Simulation summary

With r2SCAN meta-GGA, we obtain for Pt$_4$Au$_5$P in Amm2, no. 38 a conventional cell volume (40 atoms) of 656.8 Å³. With r²SCAN+rVV10, we obtain for KBiS2 in R-3m a cell volume (hexagonal axes) of 321.4 Å³, a number of formula units Z of 3 and a volume per atom of 26.78 Å³. Calculations on beta-pyrochlore KOs$_2$O$_6$ with r2SCAN meta-GGA yield a unit cell volume (72 atoms) of 1027 Å³. Calculations on C$_{17}$H$_{13}$N$_3$O in P$\bar{1}$, no. 2 with r²SCAN+rVV10 yield a volume of the unit cell (68 atoms) of 650.8 Å³. With PET-OMAD-S (machine-learned potential), we obtain for Zr$_2$Mo$_3$C$_3$Sn$_2$ in P3m1, no. 156 a unit-cell volume of 176.5 Å³ and a number of formula units Z of 1. With SOGGA, we obtain for CoPtIr2Ge2Si6 in Pm a conventional cell volume of 180.4 Å³, a number of atoms in the cell of 12 and a volume per atom of 15.04 Å³. Calculations on B$_6$P$_5$As in Cm, no. 8 with GFN1-xTB (tight binding) yield a volume of the conventional unit cell of 291.7 Å³, a number of atoms in the cell of 24 and a volume per atom of 12.15 Å³. With r²SCAN+U, we obtain for K$_5$Co$_7$O$_{12}$ in P1, no. 1 a unit cell volume (Z = 1) of 351.1 Å³.